| Crystal | Symmetry | Functional | Result |
|---|---|---|---|
| InGa6P3As4 | R3m | DFT (PBEsol) | cell volume (hexagonal axes) 936.3 Å³; number of atoms in the cell 42 |
| magnesium beryllium mercury telluride (MgBe$_2$HgTe$_4$) | P-42m | MACE-MPA-0 (machine-learned potential) | cell volume 229.6 Å³; number of formula units Z 1; volume per atom 28.70 Å³ |
| YGa$_3$ intermetallic | Pm-3m | DFT (r2SCAN) | cell volume (Z = 1) 76.72 Å³ |
| Li2RuAl | F-43m | DFT (PBEsol) | cell volume (16 atoms) 208.9 Å³ |
| SiSeS | P2$_1$/c | HSE06+D3 | cell volume 279.4 Å³; number of formula units Z 4 |
| GaAs | P63/mmc | MACE-MPA-0 (machine-learned potential) | cell volume 78.01 Å³; number of formula units Z 2 |
| Cd$_2$AsSe$_4$F | P1 | r²SCAN+rVV10 | cell volume 1903 Å³; number of formula units Z 9; volume per atom 26.43 Å³ |
| YHfAl | P4/nmm | optB88-vdW | cell volume (Z = 2) 145.4 Å³ |
| barium aluminum sulfide (BaAl$_2$S$_4$) | Cccm | DFT (r2SCAN) | cell volume (Z = 4) 722.5 Å³ |
| PbZn4S5 | I-4m2 | DFT (PBE) | cell volume (Z = 2) 455.0 Å³ |
| ruthenium cobalt silicide (RuCo$_2$Si$_6$) | P-3m1 | DFT (PBEsol) | cell volume (Z = 1) 119.0 Å³ |
| tantalum tungsten silicide (TaW$_2$Si) | P4/nmm | DFT (r2SCAN) | cell volume 124.5 Å³; number of atoms in the cell 8; volume per atom 15.56 Å³ |
| MgNi2Bi | Fm-3m | DFT (r2SCAN) | cell volume (Z = 4) 249.4 Å³ |
| TaTiRu2Co2 | Imm2 | PET-OMat-S (machine-learned potential) | cell volume (12 atoms) 167.2 Å³ |
| NaCu2Si | R-3m | DFT (PBE) | cell volume (hexagonal axes) 228.0 Å³; number of formula units Z 3 |
| MgZrAs2Se6 | P1 | r²SCAN+rVV10 | cell volume (Z = 1) 256.3 Å³ |